With r2SCAN meta-GGA, we obtain for NiVTe2 (Pmna) a largest atomic moment of 1.77 μB, a magnetisation of 0.00 T, a size of the spin polarisation at Fermi level of 0.00 % and a lead of parallel spins over the best other order of -48 meV per magnetic atom.